{"formula": "Sc₂CrC₂", "sg": "C2/m, #12", "xc": "DFT (r2SCAN)", "energy above hull [meV/atom]": 67, "cohesive energy [eV/atom]": 5.80, "states at Fermi level [per eV per atom]": 0.38, "unenhanced Sommerfeld coefficient [mJ/(mol K²)]": 4.45, "density [g/cm³]": 4.07}
{"formula": "WCo4Al", "sg": "F-43m", "xc": "PBEsol+DMFT", "electronic heat capacity coefficient γ [mJ/(mol K²)]": 31.128}
{"formula": "Ca₇PbPd₈Te₈O₄₈", "sg": "P3̄, #147", "case": "element: Pb", "xc": "r2SCAN, harmonic", "ratio of the lowest phonon gap's upper edge to its lower (1 if there is no gap) by r2SCAN": 1.34, "zero-point energy by r2SCAN [meV per atom]": 72.5, "vibrational entropy at 298 K by r2SCAN [J/(mol K)]": 1274, "mean frequency of Pb's vibrations by r2SCAN [cm⁻¹]": 83, "mean force constant of Pb by r2SCAN [N/m]": 103, "root-mean-square displacement of Pb along one axis at 0 K by r2SCAN [Å]": 0.0331}
{"formula": "CdV₂(P₂O₇)₂", "sg": "P1̄, #2", "xc": "r2SCAN+U", "vibrational entropy (50 K) [J/(mol K)]": 25, "vibrational entropy (100 K) [J/(mol K)]": 88, "vibrational entropy (200 K) [J/(mol K)]": 223, "vibrational entropy (298 K) [J/(mol K)]": 340, "vibrational entropy (600 K) [J/(mol K)]": 617, "vibrational entropy (1000 K) [J/(mol K)]": 859}